Simulation summary

Formula, Space group, Method, Result
NiCuAg3, Cm, r²SCAN+rVV10, unit cell volume (10 atoms) 144.6 Å³
Rh3Co2Ni, R32, DFT (PBEsol), "unit cell volume (hexagonal axes, 18 atoms) 220.8 Å³; volume per atom 12.27 Å³"